DFT results

B₂AsSb (space group R3m) by PET-OMAD-S (machine-learned potential) -> S_298.15 76.56 J/(mol K)
calcium rhodium germanide (CaRhGe₂) (space group Immm) by r2SCAN meta-GGA -> E_above_hull 73 meV per atom, cohesive energy E_c 4.50 eV/atom, DOS at E_F 0.50 per eV per atom, unrenormalized Sommerfeld coefficient γ_0 4.76 mJ/(mol K²), mass density 6.21 g/cc
intermetallic Cr₃Ga₄ (space group C2/m) by r2SCAN meta-GGA -> E_above_hull 49 meV per atom, cohesive energy E_c 3.19 eV/atom, DOS at E_F 0.38 per eV per atom, unrenormalized Sommerfeld coefficient γ_0 6.16 mJ/(mol K²), mass density 6.66 g/cc; vs measured: density 7.01 g/cm³ (Fe3Ga4 type, monoclinic, direct density measurement)
intermetallic Ta₂CrTiMn₂ (space group C2/m), in the unit cell of Ta₂CrMn₂Co by PBEsol+DMFT -> electronic specific heat coefficient 20.418 mJ/(mol K²)
tantalum niobium cobalt phosphide (TaNbCo₂P₂) (space group Pmn2₁) by PBEsol+DMFT -> electronic specific heat coefficient 13.218 mJ/(mol K²)
barium gallium oxide (BaGa₂O₄) (space group Cmc2₁) by r2SCAN meta-GGA -> heat capacity C_v at 50 K 31.5 J/(mol K), heat capacity C_v at 100 K 69.3 J/(mol K), heat capacity C_v at 200 K 112.7 J/(mol K), heat capacity C_v at 298 K 136.5 J/(mol K), heat capacity C_v at 600 K 162.4 J/(mol K), heat capacity C_v at 1000 K 170.1 J/(mol K)
rhodium indium oxide (RhInO₄) (space group P2₁/c) by PBEsol+DMFT -> electronic specific heat coefficient 15.630 mJ/(mol K²)
tantalum germanide (TaGe₂) (space group P6₂22) by r2SCAN meta-GGA -> specific heat (300 K) 0.223 J g⁻¹ K⁻¹, electronic contribution to the heat capacity 0.6 J/(mol K)
TiHfCN (space group I4̄m2) by PBEsol+DMFT -> electronic specific heat coefficient 2.992 mJ/(mol K²)
LaYGe (space group Cm) by r2SCAN meta-GGA -> E_above_hull 98 meV per atom, cohesive energy E_c 4.68 eV/atom, DOS at E_F 0.34 per eV per atom, unrenormalized Sommerfeld coefficient γ_0 2.40 mJ/(mol K²), mass density 5.73 g/cc
intermetallic LaMgPt (space group P6̄2m) by r2SCAN meta-GGA -> E_above_hull 0.0 meV per atom, cohesive energy E_c 4.73 eV/atom, DOS at E_F 0.79 per eV per atom, unrenormalized Sommerfeld coefficient γ_0 5.58 mJ/(mol K²), mass density 8.43 g/cc, formation energy with SOC -0.942 eV/atom
Mg2ZrTi, (110) film, about 8 Å thick, with Ag for the outermost Mg by PBEsol+DMFT -> electronic specific heat coefficient 13.960 mJ/(mol K²)
Sc₆As₂P₃S (space group C2/m) by r2SCAN meta-GGA -> E_above_hull 6 meV per atom, cohesive energy E_c 5.35 eV/atom, DOS at E_F 0.17 per eV per atom, unrenormalized Sommerfeld coefficient γ_0 4.8 mJ/(mol K²), mass density 3.93 g/cc
MnSO₃ (space group R3̄) by r2SCAN+U -> heat capacity C_v at 50 K 16.0 J/(mol K), heat capacity C_v at 100 K 43.0 J/(mol K), heat capacity C_v at 200 K 73.0 J/(mol K), heat capacity C_v at 298 K 90.0 J/(mol K), heat capacity C_v at 600 K 112.0 J/(mol K), heat capacity C_v at 1000 K 119.5 J/(mol K)
Ag₅Zn₈ (Zn → Al substitution at 8 of 16 Zn sites) by r2SCAN meta-GGA (remark: it fails the test of stability) -> excess volume relative to the pure elements 1.01 %, enthalpy of formation 0.0353 eV/atom, ΔE vs. competing phases 0.062 eV/atom
intermetallic Ba₃In₄Sn₂ (space group C2/m) by r2SCAN meta-GGA -> E_above_hull 18 meV per atom, cohesive energy E_c 3.14 eV/atom, DOS at E_F 0.34 per eV per atom, unrenormalized Sommerfeld coefficient γ_0 7.20 mJ/(mol K²), mass density 5.77 g/cc, formation energy with SOC -0.673 eV/atom